First-principles data

We ran r²SCAN+rVV10 on orthorhombic K₂AgCdBr₅ [Cmc2₁] and found that its density of states effective mass for electrons is 0.37 m₀, its conduction-band effective DOS at 300 K is 5.6e+18 per cm³, its E_CB2 − E_CB1 is 0.94 eV, its m_h* is 3.8 m₀, its density of states effective mass of holes is 4.8 m₀ and its effective DOS N_v (T = 300 K) is 2.7e+20 per cm³. We ran DFT (r2SCAN) on orthorhombic Fe₂IrB [Cmcm] and found that its net spin moment is 1.40 μB/atom. We ran hybrid DFT (HSE06) on trigonal Ba₂Zn₂Ga₂Cr₇Sn₂O₂₂ [P-3m1] and found that its calculated energy gap for one spin direction is 4.16 eV. When a Br vacancy defect in orthorhombic Y₃O₄Br [Cmcm] (in the growth that favours it most) is calculated with r²SCAN with HSE06 band edges, the ΔH_f (E_F = E_VBM + E_g/2) is -0.26 eV. We ran r²SCAN with HSE06 band edges on Sb on Sn's site in CaSnF6 [R-3] and found that its number of singly occupied orbitals in the +1 charge state is 0.00, its number of singly occupied orbitals in the 0 charge state is 1 and its number of singly occupied orbitals in the -1 charge state is 0.00. When monoclinic AgSbAsO₆ [C2/c] is calculated with r²SCAN shifted to the HSE06 gap, the calculated onset energy in excess of the band gap E_g is 0.11 eV, the energy at which direct absorption first reaches 10 per micrometre is 2.06 eV, the α_dir(589 nm) is 20 per μm and the ideal solar cell efficiency η (thickness L = 0.5 μm, direct absorption) is 20.3 %. When CuAg12In3 [P4/mmm] is calculated with DFT (r2SCAN), the bare plasma frequency ω_pl is 7.47 eV, the √⟨v_F²⟩ is 11.8 ×10⁵ m/s, the electrical resistivity times electron MFP is 10.8 ×10⁻¹⁶ Ω m², the minimum plasma energy ħω_p is 7.09 eV, the Drude plasma energy (maximum over directions) is 7.65 eV and the figure of merit ρλ along the optimal transport axis is 10.1 ×10⁻¹⁶ Ω m². We ran r²SCAN+rVV10 on the CuS (0001)/TaN (11-20) [P-6m2] interface and found that its shortest film–substrate distance is 1.96 Å. We ran r²SCAN+rVV10 on the ScVO₄ (100)/trigonal Pr₂O₃ (0001) interface and found that its interfacial work of separation is 1.36 J/m2, its shortest film–substrate distance is 1.99 Å and its dipole-induced potential shift at the interface is 1.10 eV. When a neutral Fe vacancy defect in rhombohedral Fe₄CoAl₂ [R-3m] (site 6c at 0 0 0.43, Fe-rich) is calculated with DFT (r2SCAN), the unrelaxed E_form is 1.43 eV and the change in total magnetization is -1.7 μB. When monoclinic SrVN₂ [P2₁/c] is calculated with DFT (r2SCAN), the electron effective mass m* is 1.60 m₀. When monoclinic Cu₄ZnAl [C2/m] (-0.75% biaxial strain in the (100) plane) is calculated with hybrid DFT (HSE06), the average volume per atom is 12.6 Å^3/atom.